Simulation summary

PBEsol run on PbAsO3 in Fm-3m finished: unit cell volume = 494.9 Å³, number of atoms in the cell = 40, volume per atom = 12.37 Å³
HSE06 run on CoPt4Fe3 in I4/mmm (remark: not the ground state; doubtful: the cells may be in different spin or electronic states, so their differences needn't come from the stated change) finished: unit cell volume (Z = 2) = 226.9 Å³